DFT results

## RaZnCm2S5 (space group I4/mcm)
DFT-r2SCAN results
sizes of spin moments (with spin-orbit coupling, Cm): 6.52 μB